First-principles data

Sn4CuIr2 [No. 166] by r2SCAN -> plasma frequency ω_p 5.49 eV, rms electron group velocity at E_F 7.89 ×10⁵ m/s, ρλ 13.1 ×10⁻¹⁶ Ω m², plasma frequency along the direction where it is lowest 3.71 eV, largest principal plasma frequency 6.19 eV, ρ × λ (best axis) 10.4 ×10⁻¹⁶ Ω m²
Au6Ba2Ge [No. 164] by r2SCAN -> plasma frequency ω_p 4.25 eV, rms electron group velocity at E_F 7.46 ×10⁵ m/s, ρλ 21.7 ×10⁻¹⁶ Ω m², plasma frequency along the direction where it is lowest 3.85 eV, largest principal plasma frequency 4.43 eV, ρ × λ (best axis) 20.6 ×10⁻¹⁶ Ω m²
Ta4Mo3Rh [Pmmm] by r2SCAN -> plasma frequency ω_p 4.95 eV, rms electron group velocity at E_F 4.95 ×10⁵ m/s, ρλ 11.3 ×10⁻¹⁶ Ω m², plasma frequency along the direction where it is lowest 4.64 eV, largest principal plasma frequency 5.29 eV, ρ × λ (best axis) 9.98 ×10⁻¹⁶ Ω m²
YFe2Al2B [P4/mmm] by r2SCAN -> plasma frequency ω_p 2.47 eV, rms electron group velocity at E_F 2.63 ×10⁵ m/s, ρλ 23.2 ×10⁻¹⁶ Ω m², plasma frequency along the direction where it is lowest 2.39 eV, largest principal plasma frequency 2.51 eV, ρ × λ (best axis) 22.6 ×10⁻¹⁶ Ω m²
In3RhMg3 [No. 194] by r2SCAN -> plasma frequency ω_p 4.97 eV, rms electron group velocity at E_F 7.12 ×10⁵ m/s, ρλ 15.3 ×10⁻¹⁶ Ω m², plasma frequency along the direction where it is lowest 4.57 eV, largest principal plasma frequency 5.69 eV, ρ × λ (best axis) 12.8 ×10⁻¹⁶ Ω m²
Sc2Sb [P4/nmm] by r2SCAN -> plasma frequency ω_p 2.95 eV, rms electron group velocity at E_F 3.57 ×10⁵ m/s, ρλ 20.7 ×10⁻¹⁶ Ω m², plasma frequency along the direction where it is lowest 1.74 eV, largest principal plasma frequency 3.40 eV, ρ × λ (best axis) 15.7 ×10⁻¹⁶ Ω m²
WCr [Imma] by r2SCAN -> plasma frequency ω_p 4.41 eV, rms electron group velocity at E_F 5.84 ×10⁵ m/s, ρλ 15.8 ×10⁻¹⁶ Ω m², plasma frequency along the direction where it is lowest 3.92 eV, largest principal plasma frequency 4.70 eV, ρ × λ (best axis) 13.8 ×10⁻¹⁶ Ω m²
RhRuCrSi [No. 216] by r2SCAN -> plasma frequency ω_p 1.47 eV, rms electron group velocity at E_F 1.01 ×10⁵ m/s, ρλ 27.2 ×10⁻¹⁶ Ω m²